crystal & space group & method & result \\
\hline
Rb$_2$Pt$_2$CuAg & C2/m, #12 & DFT (r2SCAN) & unit cell volume 335.3 Å³; number of atoms in the cell 12 \\
Zr$_2$MnNi$_2$ & Immm, #71 & MACE-MPA-0 (machine-learned potential) & unit cell volume 161.2 Å³; number of formula units Z 2 \\
hexagonal diamond Si & P63/mmc & DFT-PBE & unit cell volume (4 atoms) 82.01 Å³ \\
Al$_3$P$_2$As & C222, #21 & GFN1-xTB (tight binding) & unit cell volume 514.5 Å³; number of formula units Z 4 \\
C10H12I4N2Pb & P21/c & r2SCAN+rVV10 & unit cell volume (Z = 2) 861.9 Å³; volume per atom 14.86 Å³ \\
Na$_2$CoGaO$_4$ & P2$_1$, #4 & hybrid DFT (HSE06) & unit cell volume (16 atoms) 213.4 Å³ \\
IrB & P4/nmm & AM05 & unit cell volume 41.98 Å³; number of formula units Z 2 \\
Mg$_3$Y$_2$CuAu & Amm2, #38 & HISS+SOC & unit cell volume 327.9 Å³; number of formula units Z 2 \\
Fe2RhPd & I4/mmm & DFT (r2SCAN) & unit cell volume (8 atoms) 109.0 Å³ \\
BiPSTe$_2$ & R3m, #160 & DFT (LDA) & unit cell volume (hexagonal axes) 389.9 Å³; number of formula units Z 3; volume per atom 25.99 Å³ \\
ordered Hf$_{0.5}$Zr$_{0.5}$C & P4/mmm, #123 & DFT-PBE & unit cell volume 50.63 Å³; number of atoms in the cell 4 \\
CoCuAl$_2$ & P4/mmm, #123 & DFT-PBEsol & unit cell volume (Z = 1) 48.31 Å³; volume per atom 12.08 Å³ \\